[r²SCAN] Hf₃Fe₂Ir (P4/mmm, No. 123): ε′(633 nm) = 6.3, ε2 at 633 nm = 19
[r²SCAN] CaNiGa₄ (Cmcm, No. 63): ε′(633 nm) = -13, ε2 at 633 nm = 27
[r²SCAN] Zr₄Cu₂S (C2/m, No. 12): ε′(633 nm) = -2.3, ε2 at 633 nm = 17
[r²SCAN] Hf₄AgZn (P4/mmm, No. 123): ε′(633 nm) = 4.0, ε2 at 633 nm = 22
[r²SCAN] YbCo4P12 (Im-3): ε′(633 nm) = 17, ε2 at 633 nm = 5.2
[r2SCAN+rVV10] Y₃GeTe₂ (C2/c, No. 15): ε′(633 nm) = 7.5, ε2 at 633 nm = 7.6
[r²SCAN] PdPtAgAu (R3m): ε′(633 nm) = -13, ε2 at 633 nm = 17
[r²SCAN] PdCu₆ (R3̄m, No. 166): ε′(633 nm) = -12, ε2 at 633 nm = 12